{"compound": "SrAg5(10-10) [P6/mmm]/MgCN2(11-20) [R-3m] stack", "method": "r2SCAN+rVV10 with HSE06 band edges", "remark": "this method failed a lab check: a barrier's change between two metals on one substrate", "Schottky barrier Φn [eV]": 1.73, "Schottky barrier Φp [eV]": 3.30}
{"compound": "amorphous Sc0.9Ba0.1O1.45 on 4H-SiC", "method": "r2SCAN with hybrid band edges", "remark": "a learned potential made the glass; this method failed a lab check: barrier for electrons", "electron barrier height [eV]": 0.836}
{"compound": "Cmcm Pd3Te2(010) on Fm-3m KCl(100)", "method": "r2SCAN+rVV10 with HSE06 band edges", "remark": "this method failed a lab check: a barrier's change between two metals on one substrate", "Schottky barrier Φn [eV]": 3.19, "Schottky barrier Φp [eV]": 3.41}
{"compound": "Sc2Sb deposited on InP(110)", "method": "r2SCAN with HSE06 band edges", "remark": "this method failed its lab check", "Schottky barrier Φn [eV]": 0.14, "Schottky barrier Φp [eV]": 1.20}
{"compound": "Pd(111) coating on baddeleyite-structured ZrO2(−111)", "method": "r2SCAN+rVV10 with HSE06 band edges", "Schottky barrier Φn [eV]": 2.11}
{"compound": "Al(111) [Fm-3m]/Al2TiO5(011) [Cmcm] stack", "method": "r2SCAN+rVV10 with HSE06 band edges", "remark": "this method failed a lab check: a barrier's change between two metals on one substrate", "Schottky barrier Φn [eV]": 0.579, "Schottky barrier Φp [eV]": 4.14}
{"compound": "SmRh(110) [Pm-3m]/Cu2CdGeTe4(110) [I-42m] stack", "method": "r2SCAN+rVV10 with HSE06 band edges", "remark": "this method failed a lab check: a barrier's change between two metals on one substrate; 4f levels left out", "Schottky barrier Φn [eV]": 0.133, "Schottky barrier Φp [eV]": 0.392}
{"compound": "Pnnm Pd2B(010) on Pnma LaScO3(100)", "method": "r2SCAN+rVV10 with HSE06 band edges", "remark": "this method failed a lab check: a barrier's change between two metals on one substrate", "Schottky barrier Φn [eV]": 2.19, "Schottky barrier Φp [eV]": 3.65}
{"compound": "Ti5Si3 deposited on GaP(001)", "method": "r2SCAN with HSE06 band edges", "remark": "this method failed a lab check: a barrier's change between two contacts on one III–V crystal; this method failed a lab check: a barrier's change between two nitrides or other such compounds on Si or Ge", "Schottky barrier Φn [eV]": 1.22, "Schottky barrier Φp [eV]": 1.01}
{"compound": "Y2BiO2(001) [I4/mmm]/SrSnO3(010) [Pnma] stack", "method": "r2SCAN+rVV10 with HSE06 band edges", "remark": "this method failed a lab check: a barrier's change between two metals on one substrate", "Schottky barrier Φn [eV]": -0.312, "Schottky barrier Φp [eV]": 3.89}
{"compound": "BaNb7O9(001) [P4/mmm]/BaTiO3(100) [Amm2] stack", "method": "r2SCAN+rVV10 with HSE06 band edges", "remark": "this method failed a lab check: a barrier's change between two metals on one substrate", "Schottky barrier Φn [eV]": 0.39, "Schottky barrier Φp [eV]": 3.13}
{"compound": "NbN(100) [Fm-3m]/Sc2O2S(0001) [P63/mmc] stack", "method": "r2SCAN+rVV10 with HSE06 band edges", "remark": "this method failed a lab check: a barrier's change between two metals on one substrate", "Schottky barrier Φn [eV]": 0.893, "Schottky barrier Φp [eV]": 2.35}
{"compound": "Ta5Si3 deposited on Ge(001)", "method": "r2SCAN with HSE06 band edges", "Schottky barrier Φn [eV]": 0.579, "Schottky barrier Φp [eV]": 0.0741}
{"compound": "Gd deposited on InAs(110)", "method": "r2SCAN with HSE06 band edges", "remark": "this method failed a lab check: a barrier's change between two contacts on one III–V crystal; this method failed a lab check: a barrier's change between two nitrides or other such compounds on Si or Ge; 4f levels left out", "Schottky barrier Φn [eV]": -0.539, "Schottky barrier Φp [eV]": 0.788}
{"compound": "NdMg2(111) [Fd-3m]/GaN(10-10) [P63mc] stack", "method": "r2SCAN+rVV10 with HSE06 band edges", "remark": "this method failed a lab check: a barrier's change between two metals on one substrate; 4f levels left out", "Schottky barrier Φn [eV]": 0.571, "Schottky barrier Φp [eV]": 2.63}
{"compound": "TiN(100) [Fm-3m]/Ba2ZnAs2(010) [Ibam] stack", "method": "r2SCAN+rVV10 with HSE06 band edges", "remark": "this method failed a lab check: a barrier's change between two metals on one substrate", "Schottky barrier Φn [eV]": 0.295, "Schottky barrier Φp [eV]": 0.821}
{"compound": "Gd3Si5 deposited on AlN(0001)", "method": "r2SCAN with HSE06 band edges", "remark": "this method failed its lab check; 4f levels left out", "Schottky barrier Φn [eV]": 1.96, "Schottky barrier Φp [eV]": 3.65}
{"compound": "Ir(110) [Fm-3m]/Si3N4(10-10) [P31c] stack", "method": "r2SCAN+rVV10 with HSE06 band edges", "remark": "this method failed a lab check: a barrier's change between two metals on one substrate", "Schottky barrier Φn [eV]": 4.16, "Schottky barrier Φp [eV]": 1.99}
{"compound": "V3B4(001) [Immm]/AlN(10-10) [P63mc] stack", "method": "r2SCAN+rVV10 with HSE06 band edges", "remark": "this method failed a lab check: a barrier's change between two metals on one substrate", "Schottky barrier Φn [eV]": 2.72, "Schottky barrier Φp [eV]": 2.92}
{"compound": "V2AlC(0001) [P63/mmc]/GaN(11-20) [P63mc] stack", "method": "r2SCAN+rVV10 with HSE06 band edges", "remark": "this method failed a lab check: a barrier's change between two metals on one substrate", "Schottky barrier Φn [eV]": 0.262, "Schottky barrier Φp [eV]": 2.94}
{"compound": "Pd5B2 deposited on CdTe(001)", "method": "r2SCAN with HSE06 band edges", "remark": "this method failed its lab check", "Schottky barrier Φn [eV]": 0.51, "Schottky barrier Φp [eV]": 0.73}
{"compound": "HfSi(110) [Pnma]/BN(110) [F-43m] stack, lattice match 2", "method": "r2SCAN+rVV10 with HSE06 band edges", "remark": "this method failed a lab check: a barrier's change between two metals on one substrate", "Schottky barrier Φn [eV]": 2.62, "Schottky barrier Φp [eV]": 3.17}
{"compound": "NdSe(100) [Fm-3m]/KN3(001) [I4/mcm] stack", "method": "r2SCAN+rVV10 with HSE06 band edges", "remark": "this method failed a lab check: a barrier's change between two metals on one substrate; 4f levels left out", "Schottky barrier Φn [eV]": 0.890, "Schottky barrier Φp [eV]": 4.63}
{"compound": "P42/mnm CrO2(100) on P21/c Pb2O3(10-1)", "method": "r2SCAN+rVV10 with HSE06 band edges", "remark": "this method failed a lab check: a barrier's change between two metals on one substrate", "Schottky barrier Φn [eV]": 0.68, "Schottky barrier Φp [eV]": 1.30}
{"compound": "IrSn2 on Si(111)", "method": "r2SCAN with HSE06 band edges", "remark": "this method failed its lab check", "Schottky barrier Φn [eV]": 0.74, "Schottky barrier Φp [eV]": 0.38}
{"compound": "Mo2N deposited on 3C-SiC(110)", "method": "r2SCAN with HSE06 band edges", "remark": "this method failed its lab check", "Schottky barrier Φn [eV]": 0.50, "Schottky barrier Φp [eV]": 1.72}
{"compound": "amorphous Al0.7Si0.3O1.2N0.3 on GaN", "method": "r2SCAN with hybrid band edges", "remark": "a learned potential made the glass; this method failed a lab check: barrier for electrons", "electron barrier height [eV]": 2.714}
{"compound": "TiW(110) [Fd-3m] [bcc (110)]/InSb(110) [F-43m] stack", "method": "r2SCAN+rVV10 with HSE06 band edges", "remark": "this method failed a lab check: a barrier's change between two metals on one substrate", "Schottky barrier Φn [eV]": -0.517, "Schottky barrier Φp [eV]": 0.605}
{"compound": "Cd(0001) coating on quartz-structured GeO2(0001)", "method": "r2SCAN+rVV10 with HSE06 band edges", "Schottky barrier Φn [eV]": 0.184}
{"compound": "Pd(111)–ZrS2 monolayer interface", "method": "r2SCAN+rVV10 with HSE06 band edges", "remark": "this method failed a lab check: a barrier's change between two contacts, against spectra", "Schottky barrier Φn [eV]": 0.598, "Schottky barrier Φp [eV]": 1.39}
{"compound": "P21/m MoTe2(001) on F-43m BeTe(110)", "method": "r2SCAN+rVV10 with HSE06 band edges", "remark": "this method failed a lab check: a barrier's change between two metals on one substrate", "Schottky barrier Φn [eV]": 1.59, "Schottky barrier Φp [eV]": 0.795}
{"compound": "a-Ba0.7B0.3O1.15 deposited on 4H-SiC", "method": "r2SCAN with hybrid band edges", "remark": "a learned potential made the glass; this method failed a lab check: barrier for electrons", "electron barrier height [eV]": 0.026}